Au₃Ba₆Cu [P2₁/m] was studied in r²SCAN, where its nearest-neighbour Cu–Au distance equals 2.78 Å, its shortest Au–Au distance equals 3.01 Å, its nearest-neighbour Ba–Au distance equals 3.24 Å and its nearest-neighbour Ba–Cu distance equals 3.29 Å. Within r²SCAN, ZnMnInS4 [Imma] is found to have a nearest-neighbour Zn–S distance of 2.36 Å, a nearest-neighbour Mn–S distance of 2.41 Å and a nearest-neighbour In–S distance of 2.59 Å. Within r²SCAN, KTlPtF6 [P-31c] is found to have a nearest-neighbour Pt–F distance of 1.95 Å, a nearest-neighbour K–F distance of 2.69 Å and a nearest-neighbour Tl–F distance of 2.74 Å. Within r²SCAN, Ca₂Mg₅Zn₄ [Immm] is found to have a nearest-neighbour Mg–Zn distance of 2.68 Å, a shortest Zn–Zn distance of 2.68 Å and a nearest-neighbour Ca–Zn distance of 3.04 Å. Br₆GaLiRb₂ [Fm3̄m] was studied in r2SCAN+rVV10, where its nearest-neighbour Ga–Br distance equals 2.54 Å, its nearest-neighbour Li–Br distance equals 2.70 Å and its nearest-neighbour Rb–Br distance equals 3.70 Å. Within r²SCAN, Al₈Ir₂W [Immm] is found to have a nearest-neighbour Ir–Al distance of 2.59 Å and a nearest-neighbour W–Al distance of 2.62 Å. Within r²SCAN, PPdRh [F4̄3m] is found to have a nearest-neighbour Pd–P distance of 2.42 Å and a nearest-neighbour Rh–P distance of 2.42 Å. Within r²SCAN, F₆HgRh [R3̄] is found to have a nearest-neighbour Rh–F distance of 1.92 Å and a nearest-neighbour Hg–F distance of 2.31 Å. NaTl2InBr6 [R-3] was studied in r2SCAN+rVV10, where its nearest-neighbour In–Br distance equals 2.67 Å, its nearest-neighbour Na–Br distance equals 2.88 Å and its nearest-neighbour Tl–Br distance equals 3.30 Å. GaNTi₆ [R3̄] was studied in r²SCAN, where its nearest-neighbour Ti–N distance equals 2.06 Å and its nearest-neighbour Ti–Ga distance equals 2.81 Å. C₁₆H₁₀CuF₆N₂O₂ [P1̄] was studied in r2SCAN+rVV10, where its nearest-neighbour H–C distance equals 1.08 Å, its nearest-neighbour C–O distance equals 1.29 Å, its nearest-neighbour C–F distance equals 1.34 Å, its nearest-neighbour N–C distance equals 1.34 Å and its nearest-neighbour Cu–O distance equals 1.91 Å. CaMg₃Zn₃ [P2₁/m] was studied in r²SCAN, where its shortest Zn–Zn distance equals 2.55 Å, its nearest-neighbour Mg–Zn distance equals 2.70 Å and its nearest-neighbour Ca–Zn distance equals 3.01 Å.